First-principles data

ZnBe4S5 (space group P21); r²SCAN; E_f: -1.16 eV atom⁻¹